First-principles data

According to DFT-r2SCAN, V6GaSi [#38] has a n(Si 3p) per atom summed over filled states of 3.2 and a mean energy of the filled silicon 3p states measured from the Fermi level of -3.76 eV. According to r2SCAN with HSE06's shift, amorphous Sn-Ga-Ge-O (cation ratio Sn:Ga:Ge = 57:34:9) (remark: a learned potential made the glass) has a RI at 633 nm of 2.016. According to r2SCAN+U, KNi2CoO6 [#12] has a total magnetic moment per atom of 0.00 μB per atom. At the DFT-r2SCAN level, RhPd2Sb6 [P-31m] shows an antimony electric field gradient (V_zz) of 12.2 ×10²¹ V/m², an EFG asymmetry parameter η at the Sb site of 0.45, a Sb quadrupolar coupling magnitude of 160 MHz and a highest zero-field quadrupole resonance frequency of the Sb nuclei of 46.3 MHz. At the r2SCAN+rVV10 level, amorphous Si48Y36Al16 oxide (remark: a learned potential made the glass; this method failed its lab check; its conductivities tend to be low) shows a thermal conductivity (Allen-Feldman, 600 K) of 0.944 W m-1 K-1. At the r2SCAN+rVV10 level, KAsS2 [#148] shows a mass per unit volume of 2.70 g cm⁻³, an energy relative to the most stable decomposition products of 35 meV per atom and a crystal binding energy relative to isolated atoms of 3.28 eV per atom. According to DFT-r2SCAN, ScCuGa [P-62m] has an average Bader volume of Sc of 11.2 Å³, an average Bader volume of Cu of 18.2 Å³ and an average Bader volume of Ga of 18.8 Å³. At the r2SCAN with HSE06 band edges level, interstitial H (H_i) in AgPS [#62] (defect formation energy minimized over growth conditions) shows a defect formation energy at mid-gap of 1.53 eV. According to DFT-r2SCAN, Sc2Ti3B10 [#191] (spin-orbit: if heavy) has a smallest principal value of the phonon-limited resistivity tensor at 300 K of 8.63 μΩ-cm, an electrical resistivity due to phonon scattering at 77 K in the Ziman approximation, using r2SCAN with any correction for spin-orbit interaction of 0.21 μΩ-cm, a relative increase in electron-phonon resistivity with temperature at 300 K in r²SCAN (spin-orbit correction included, if any) of 0.560 % per K, a τ_Drude (300 K, r2SCAN, SOC-corrected where applicable) of 25.2 fs, an ω_p (r2SCAN + SOC correction, if any) of 4.53 eV and a 300 K resistivity of 8-nm-wide square nanowires from r2SCAN, corrected for spin-orbit interaction where applicable of 21.0 μΩ-cm. At the DFT-r2SCAN level, the MgCuAl2 (130) surface [#63] shows a surface energy σ of 1.09 J/m^2. According to r2SCAN+U, BaCoAtO6 [#149] has a formation energy of -1.29 eV per atom. According to DFT-r2SCAN, a neutral vacant B site (Vac_B) in europium(II) metaborate [#14] has a ΔM_tot per vacancy of -3 μB. According to HSE06 + spin-orbit coupling, Ca5Ga2Sb6 [#55] has a relaxation-time-normalized electrical conductivity of the undoped crystal at 300 K of 0.0096 ×10¹⁸ per Ω m s, a relaxation-time-normalized electrical conductivity of the undoped crystal at 600 K of 0.48 ×10¹⁸ per Ω m s and a relaxation-time-normalized electrical conductivity of the undoped crystal at 900 K of 2.0 ×10¹⁸ per Ω m s. According to r2SCAN+rVV10, amorphous SiN0.667 (density 2.467 g/cm³) (remark: a learned potential made the glass) has a Cahill-Watson-Pohl minimum thermal conductivity at T = 300 K of 1.3 W m-1 K-1, a κ_min (Cahill-Pohl, high-T limit) of 1.7 W m-1 K-1, a longitudinal wave velocity of 8.55 km s⁻¹ and a S-wave velocity of 5.16 km s⁻¹. At the DFT-HSE06 level, B5SbAs4 [R3m] shows a calculated energy gap of 1.28 eV. According to r2SCAN+rVV10, the boron thiophosphate (001) surface [#23] (2 S termination above BP) has a scalar surface stress ½ Tr f (positive if tensile) of 0.1 N/m.